Computed values

[HSE06+D3(BJ)] SnTe2 (tin telluride) (#186), +3% [0001] uniaxial strain, lateral dimensions fixed: DOS within ~0.2 eV of EF = 0.233 states/eV per atom
[PBEsol] YZr3 intermetallic (#123): DOS within ~0.2 eV of EF = 1.542 states/eV per atom, ⟨vF⟩ = 2.697 10⁵ m/s, unscreened plasma energy averaged over polarisation directions = 4.292 eV, basal-plane Drude plasma energy ħω_p = 4.233 eV, Drude plasma frequency for light polarized along c = 4.407 eV, bulk resistivity × MFP, directional mean = 9.827 10⁻¹⁶ Ω m²